NiWO4 (P2/c) was studied in PBEsol+U, where its total (electronic + ionic) dielectric constant equals 15.3. In experiments on NiWO4 (P2/c), the static permittivity is 13.6 (298 K, epsilon22 component, 5-500 kHz).